Simulation summary

formula; space group; case; method; remark; result; measured
Ag4SiTe5; I4, no. 79; -; r2SCAN+rVV10; -; "imaginary part of the interband dielectric function at 3 eV 10; imaginary part of the interband dielectric function at 5 eV 6.7"; -
Mg3CuGa12 intermetallic; P4/mmm, no. 123; -; r2SCAN; -; "elastic stiffness constant C11 85.1 GPa; elastic stiffness constant C12 50.5 GPa; elastic stiffness constant C13 49.1 GPa; elastic stiffness constant C33 86.5 GPa; elastic stiffness constant C44 1.6 GPa; elastic stiffness constant C66 7.5 GPa"; -
copper aluminum chromium sulfide (CuAlCr4S8); F-43m, no. 216; -; r2SCAN; -; "single-axis rms displacement u_rms (Cu, 0 K) 0.048 Å; single-axis rms displacement u_rms (Al, 0 K) 0.049 Å; single-axis rms displacement u_rms (Cr, 0 K) 0.041 Å; single-axis rms displacement u_rms (S, 0 K) 0.047 Å"; -
strontium calcium palladium oxide (SrCaPdO3); C2/m, no. 12; neutral point defect v_Sr, Sr-rich; r2SCAN; -; energy of formation with atoms fixed at their unrelaxed positions 8.01 eV; -
Ga2Cs2As2O7; Imm2, no. 44; -; r2SCAN; -; formation energy from the elements -1.84 eV/atom; -
InCs2H4F; P4/mmm, no. 123; -; r2SCAN; -; "directionally averaged hole effective mass (harmonic mean) 0.817 m_e; median energy of optical transitions 8.187 eV"; -
HgZnSSe; P3m1, no. 156; -1.5% biaxial strain in the (10-10) plane; M11; -; calculated direct gap Eg,dir 5.588 eV; -
Cu2ZnO4; I41/a; -; r2SCAN; -; "single-axis rms displacement u_rms (Cu, 0 K) 0.036 Å; single-axis rms displacement u_rms (Zn, 0 K) 0.043 Å; single-axis rms displacement u_rms (O, 0 K) 0.056 Å"; -
Zr4Zn2O; C2/m; -; r2SCAN; -; minimum over directions of the phonon-limited resistivity ρ at 300 K (r2SCAN, with SOC correction if any) 49.44 μΩ cm; -
CoCaTeO6; C2, no. 5; -; r2SCAN+U and HSE06; signs depend on the cell's orientation; "piezo constant e14 0.05 C m⁻²; piezo constant e16 -0.37 C m⁻²; piezo constant e21 -0.23 C m⁻²; piezo constant e22 0.37 C m⁻²; piezo constant e23 0.02 C m⁻²; piezo constant e25 0.01 C m⁻²"; -
clinopyroxene calcium magnesium metasilicate; -; -; Boltzmann equation in r2SCAN; -; "off-diagonal fraction κOD/κL at 300 K (BTE, r2SCAN) 7.13 %; ratio of the largest to the smallest principal lattice thermal conductivity at 300 K calculated with r2SCAN 1.76; r2SCAN phonon thermal conductivity κph in the direction of poorest heat conduction at 300 K 5.95 W/(m·K); mean fractional phonon linewidth ⟨Γ/ω⟩ at T = 300 K from r²SCAN 1.2 %; orientation-averaged phonon thermal conductivity at 300 K from r²SCAN Boltzmann transport calculations 7.74 W/(m·K)"; thermal conductivity = 5.02 W/(m K) (diopside, polycrystal, 298 K)
magnesium manganese iron oxide (MgMnFeO4); P4122, no. 91; -; HSE06; -; calculated minimum vertical gap between the valence and conduction bands 2.34 eV; -
strontium rhodium arsenide (Sr2Rh5As4); Fmmm, no. 69; -; r2SCAN; -; ρλ along the worst axis 46.3 ×10⁻¹⁶ Ω m²; -
PtC4O2N2H10Cl2; P-1; -; HSE06; -; "calculated minimum vertical gap between the valence and conduction bands 4.33 eV; calculated Eg (with SOC) 4.04 eV; calculated minimum vertical band gap in the presence of SOC 4.07 eV"; -
CoNi2 intermetallic; I4/mmm, no. 139; -; r2SCAN; -; "Co–Co nearest-neighbor distance 2.45 Å; Ni–Ni nearest-neighbor distance 2.45 Å"; -
copper chromium oxide (CuCr2O6); P-1, no. 2; -; r2SCAN+U; -; "effective hole mass 19° away from the [11−1] direction 0.82 m_e; effective hole mass 18° away from the [1−11] direction 1.9 m_e; effective hole mass 19° away from the [011] direction 8.0 m_e"; -
Ta12WO33; C2; -; r2SCAN; -; "nearest-neighbour W–O distance 1.77 Å; nearest-neighbour Ta–O distance 1.79 Å"; -
Y2Ni3PtGa4 intermetallic; P-4m2, no. 115; -; r2SCAN; -; ρλ along the worst axis 25.8 ×10⁻¹⁶ Ω m²; -
Zr6TiBi2 intermetallic; P-62m, no. 189; -; r2SCAN; -; "Vzz at the Ti nucleus 1.87 ×10²¹ V/m²; ηQ(Ti) 0.00; magnitude of CQ(Ti) 11.2 MHz; highest nuclear quadrupole resonance frequency of titanium 2.40 MHz; Vzz at the Bi nucleus 6.76 ×10²¹ V/m²; ηQ(Bi) 0.00"; -
magnesium nickel tungsten oxide (MgNiW2O8); P1, no. 1; at 600 K; r2SCAN+U; -; "lattice component of thermal conductivity (κl) 2.7 W/(m·K); κL (isotopically pure) 2.7 W/(m·K); lattice thermal conductivity κL for 100 nm grains 2.2 W/(m·K); lattice thermal diffusivity 0.81 mm²/s; volumetric heat capacity at constant volume 3.33 MJ/(m³ K); anharmonic linewidth/frequency (heat-capacity-weighted, %) 4.2"; -
In3AsS3; Cm, no. 8; electron transport; HSE06 + SOC; -; "Seebeck coefficient α for a doping density of 1e+18/cm³ at 600 K -350 μV K⁻¹; Seebeck coefficient α for a doping density of 1e+19/cm³ at 600 K -168 μV K⁻¹; Seebeck coefficient α for a doping density of 1e+20/cm³ at 600 K -53 μV K⁻¹"; -
calcium aluminum nitride (Ca3AlN3); P21/c, no. 14; electron transport; HSE06 + SOC; -; "maximum PF/τ at 300 K with a Seebeck coefficient of at least 100 μV/K in magnitude 2.9 ×10¹⁰ W/(m K² s); maximum PF/τ at 600 K with a Seebeck coefficient of at least 100 μV/K in magnitude 7.9 ×10¹⁰ W/(m K² s); maximum PF/τ at 900 K with a Seebeck coefficient of at least 100 μV/K in magnitude 20 ×10¹⁰ W/(m K² s)"; -
MgSO4 (magnesium sulfate); Pmn21, no. 31; -; r2SCAN; -; calculated VBM–CBM gap 6.62 eV; -
GaAlP2; I-42d; -; r2SCAN; -; "K/μ 1.64; vl 7.08 km s⁻¹; S-wave velocity VS 4.11 km s⁻¹; mean sound speed 4.56 km s⁻¹; Debye temp. 496 K; theoretical minimum κL 1.1 W/(m·K)"; -
Si2CN4; Aea2, no. 41; point defect v_N, site 8b at 0.03 0.09 0.06; HSE06; further charges may be stable; "(+1/0) thermodynamic transition level above the valence band edge 2.95 eV; (+1/0) thermodynamic transition level below the conduction band edge 2.84 eV; (0/-1) thermodynamic transition level above the valence band edge 3.91 eV; (0/-1) thermodynamic transition level below the conduction band edge 1.89 eV"; -
copper gold aluminum telluride (CuAuAl2Te4); I-4, no. 82; -; r2SCAN and r2SCAN+rVV10; -; "high-frequency dielectric constant 9.37; lattice contribution to the static dielectric constant 1.94; refractive index 3.06; double refraction 0.028; optical reflectivity at photon energies below Eg 0.258; electronic contribution to the polarizability 39.7 Å³ per formula unit"; -
K8BeZr6Cl20; Fm-3m; -; r2SCAN+rVV10; -; average volume per atom 26.1 Å3/atom; -
Hg7MoAs7P6; R3, no. 146; -; r2SCAN; -; "shear modulus of elasticity 9 GPa; E-modulus 24 GPa"; -
β-CrPO4; Cmcm; -; r2SCAN+U; -; stabilisation energy of spiral magnetic order with respect to the lowest-energy collinear order 0.2 meV per magnetic atom; -
palladium silver arsenide (Pd3Ag2As2); C2/m, no. 12; -; r2SCAN; -; ρλ along the worst axis 27.2 ×10⁻¹⁶ Ω m²; -
LaSeF (lanthanum fluoride selenide); P63/mmc, no. 194; -; derived from HSE06, and from the study of doping limits (r2SCAN, against HSE06's band edges); -; energy span from the hole-doping limit to the electron-doping limit 2.81 eV; -
CeAgCd2 intermetallic; Fm-3m, no. 225; -; r2SCAN; -; "plasma energy 3.43 eV; root-mean-square Fermi velocity 4.75 ×10⁵ m/s; ρ0λ product 20.8 ×10⁻¹⁶ Ω m²"; -